First-principles data

r²SCAN gives lanthanum silicide (LaSi5) (space group C2/m, no. 12) an ε″ (interband, 0.5 eV) of 53, an ε″ (interband, 0.75 eV) of 32, an ε″ (interband, 1 eV) of 23, an ε″ (interband, 1.25 eV) of 21, an ε″ (interband, 1.5 eV) of 18 and an ε″ (interband, 2 eV) of 19.